Simulation summary

Formula, Symmetry, System, Functional, Remark, Formation energy per atom [eV atom⁻¹], expt.
NaCuThSe3, Cmcm, -, r2SCAN+rVV10, -, -1.44, -
Sn7S2Se2Te3, "R-3m, no. 166", -, r²SCAN, -, -0.33, -
AgInZrTe3, P21/m, -, r²SCAN, -, -0.62, -
FeNi9Al2, "P-3m1, no. 164", -, r²SCAN, -, -0.32, -
PbGaF5, C2/c, -, SOGGA, -, -2.48, -
Si4O7, "P32, no. 145", -, HSE, -, -2.70, -
CsGaAlTaO6, "I41/a, no. 88", -, HSE, -, -2.57, -
PtxIr1−xS2 (x = 0.619), "P-3m1, no. 164", substitutionally disordered alloy, r2SCAN+rVV10, -, -0.43, -
YTaGa, P4/nmm, -, r²SCAN, -, -0.43, -
PtNiCuAl3, "Amm2, no. 38", -, GGA-PBEsol, -, -0.50, -
GaTiSbO6, "P-31c, no. 163", -, r2SCAN+rVV10, -, -2.30, -
MgMnRh4Ga2, "P4/mmm, no. 123", -, r²SCAN, -, -0.71, -
Th3Co3Sn4, "I-43d, no. 220", -, r²SCAN, -, -0.40, -
InSiO3, "P-31m, no. 162", -, SevenNet-0 (machine-learned potential), -, -1.92, -
PdGeSb, P213, -, r²SCAN, -, -0.17, -
Mg4CrSTe4, "I-4, no. 82", -, mBEEF, doubtful: it includes the strain energy of another functional's geometry, -0.94, -
Pt5Cd, "Cmmm, no. 65", -, GAM, -, -0.14, -
Cd8O5SeTe2, "Pmm2, no. 25", -, r²SCAN, -, -0.86, -
KNaAs3, Fmmm, -, r2SCAN+rVV10, -, -0.47, -
Y2PtPd, "Fm-3m, no. 225", -, vdW-DF3-opt2, -, -1.09, -
dolomite CaMg(CO3)2, -, -, r2SCANh, -, -2.34, "formation enthalpy -2333 kJ/mol (dolomite, 298.15 K)"
Ag3As, "I4/mmm, no. 139", -, r²SCAN, -, 0.10, -
La9Mg3Co2, "P-3m1, no. 164", -, r²SCAN, -, -0.03, -
S5I2O18, "C2/c, no. 15", -, r2SCAN+rVV10, -, -1.04, -
La2IrGe, "P21/m, no. 11", -, r²SCAN, -, -0.85, -
Ni2ZrSi, "P63/mmc, no. 194", -, r²SCAN, -, -0.76, -
Ca3Ga3TaSi2O14, "P321, no. 150", -, optB88-vdW, -, -2.88, -
YCuSi, "P-6m2, no. 187", -, HSE, doubtful: it includes the strain energy of another functional's geometry, -0.69, -
CuAlSiTe4, "I-4, no. 82", -, HSE06+D3, -, -0.27, -
EuFe2(SeO3)4, P2/m, -, r2SCAN+U, -, -1.45, -
InAl2NP2, "Imm2, no. 44", -, LAK, doubtful: it includes the strain energy of another functional's geometry, -0.70, -
Li3VSe4, P-43m, -, r2SCAN+rVV10, -, -1.06, -